Simulation summary

## PdGa2 (I4/mcm, no. 140)
DFT-PBEsol results
unit-cell volume (12 atoms): 193.1 Å³

## RbKMnF4 (P4/mmm, no. 123)
PBE+U results
unit-cell volume (Z = 2): 251.9 Å³
volume per atom: 17.99 Å³

## Zn3BN3 (P4/mmm, no. 123)
hybrid DFT (HSE06) results
unit-cell volume (7 atoms): 73.10 Å³

## C40 WSi2
DFT (LDA) results
unit-cell volume: 118.7 Å³
number of atoms in the cell: 9

## Al2F3 (C2/m, no. 12)
DFT (r2SCAN) results
remark: doubtful: two programs disagree under PBEsol
unit-cell volume (Z = 4): 333.6 Å³

## PtAu (R-3m, no. 166)
DFT (r2SCAN) results
unit-cell volume (hexagonal axes): 195.8 Å³
number of formula units Z: 6

## Ga6PAs5 (P3m1)
DFT-PBEsol results
unit-cell volume (12 atoms): 266.7 Å³

## NbCoNiAl (F-43m, no. 216)
SevenNet-l3i5 (machine-learned potential) results
unit-cell volume (16 atoms): 212.4 Å³

## Cd4PbTe5 (R-3m, no. 166)
PET-OMat-S (machine-learned potential) results
unit-cell volume (hexagonal axes): 902.5 Å³
number of formula units Z: 3

## PtZn3 (Pmmn)
DFT (r2SCAN) results
unit-cell volume: 112.2 Å³
number of atoms in the cell: 8

## Al4PAs3 (Amm2, no. 38)
GFN1-xTB (tight binding) results
unit-cell volume: 344.6 Å³
number of formula units Z: 2

## SrP2O6 (Pc, no. 7)
DFT (r2SCAN) results
unit-cell volume: 245.3 Å³
number of formula units Z: 2

## InAl3SbAs3 (P3m1, no. 156)
DFT-PBEsol results
unit-cell volume: 204.9 Å³
number of atoms in the cell: 8
volume per atom: 25.61 Å³

## Hg4Po3Te (Pm-3m)
hybrid DFT (HSE06) results
unit-cell volume (8 atoms): 237.7 Å³
volume per atom: 29.71 Å³

## Li10Be2O7 (P-1)
DFT-PBE results
unit-cell volume: 156.9 Å³
number of formula units Z: 1

## CsCu3Se2 (P-3m1, no. 164)
vdW-DF3-opt2 results
unit-cell volume: 169.4 Å³
number of atoms in the cell: 6